Computed values

Calculations on the (001) face of CuPSe (space group Pnma) (8.0 Å thick) with DFT-r2SCAN yield an electron work function of 5.2 eV.
With DFT-r2SCAN, we obtain for the (021) face of CuMg5O6 (space group C2/m) (top layer a half layer of O, then a half layer of Cu, a half layer of O and Mg) a Cu magnetic moment (topmost sites, within atomic spheres) of 0.55 Bohr magnetons.